Simulation summary

formula	space group	system	theory	electronic heat capacity coefficient γ [mJ/(mol K²)]
CoNi7B4	Amm2	+2% uniaxial strain along [001], other dimensions held	PBEsol+DMFT	29.09
CoIn8	P-62m	-	PBEsol+DMFT	10.593
BaCuTeO6	P312	-	PBEsol+DMFT	11.907
(0 0 1)-oriented MgTi4O8 surface	F-43m	8.4 Å thick	PBEsol+DMFT	25.77
(11-20)-oriented Co3Al surface	P-6m2	5.1 Å thick	PBEsol+DMFT	83.64
CaRuAl2	P4/mmm	with the lattice vectors of CaRuGa2	PBEsol+DMFT	3.608
Pt3Ni2Au	P4/mmm	at 2.5 GPa	PBEsol+DMFT	38.928
ZrCoNiSi2	I-4m2	+1% strain applied along the [001] axis	PBEsol+DMFT	17.850
niobium monosulfide (NbS)	P-6m2	(10-10) in-plane biaxial strain of -2%	PBEsol+DMFT	3.506
PtNi2B	Cmcm	-	PBEsol+DMFT	6.108
ZrHfMo	P3m1	-	PBEsol+DMFT	7.515
Ti6PdSb	Pm-3	-	PBEsol+DMFT	19.856